DFT results

When Ba₆Si₂I₃Cl (C2/m) is calculated with r2SCAN+rVV10, the theoretical band gap with spin-orbit coupling is 0.00 eV.